Simulation summary

When Na$_{2}$ZnSi$_{2}$O$_{6}$ (space group C2/c) is calculated with r²SCAN+SOC, the valence spin splitting is 0.00 meV, the valence spin splitting coefficient α is 0.00 eV Å, the conduction spin splitting is 0.00 meV and the conduction spin splitting coefficient α is 0.00 eV Å.

When CeCl2I4K2 (space group C2/m) is calculated with r²SCAN+SOC, the valence spin splitting is 0.00 meV, the valence spin splitting coefficient α is 0.00 eV Å, the conduction spin splitting is 0.00 meV and the conduction spin splitting coefficient α is 0.00 eV Å.